We ran r²SCAN on rhombohedral C2 Ga1 Li1 O6 [#148] and found that its formation energy from the elements is -1.8 eV atom⁻¹. When cubic P1 Pd6 Y2 [#225] is calculated with r²SCAN, the formation energy from the elements is -0.9 eV atom⁻¹. When bixbyite In<sub>2</sub>O<sub>3</sub> is calculated with r2SCAN+rVV10, the formation energy from the elements is -1.9 eV atom⁻¹. Measurements on it find a formation enthalpy of -930.9 kJ/mol (298 K). We ran r2SCAN+U on triclinic Fe1 O6 V2 [#2] and found that its formation energy from the elements is -2.2 eV atom⁻¹. As measured, Fe1 O6 V2 (phase not stated) has a formation enthalpy of -1899 kJ/mol (298 K). We ran r²SCAN on rhombohedral Fr2 O12 Te3 Ti1 [#166] and found that its formation energy from the elements is -1.7 eV atom⁻¹. When orthorhombic Ag2 Ba1 Ga1 Zn1 [#44] is calculated with r²SCAN, the formation energy from the elements is -0.2 eV atom⁻¹. When hexagonal Mg7 Zn1 [#187] is calculated with r²SCAN, the formation energy from the elements is 0.0 eV atom⁻¹. We ran DFT-LDA on LaRh2In2B [P4/mmm] (remark: doubtful: it includes the strain energy of another functional's geometry) and found that its formation energy from the elements is -0.5 eV atom⁻¹. We ran r2SCAN+rVV10 on tetragonal Mo1 Pt4 [#87] and found that its formation energy from the elements is -0.3 eV atom⁻¹. When tetragonal Ca1 Pt3 Sc2 [#123] is calculated with RPA@r2SCAN, the formation energy from the elements is -1.1 eV atom⁻¹. When CuHg2GaS4 [I-42m] is calculated with r2SCAN+D3(BJ)+SOC, the formation energy from the elements is -0.5 eV atom⁻¹. We ran r²SCAN on Ag3BiS4 [I-42m] and found that its formation energy from the elements is -0.1 eV atom⁻¹.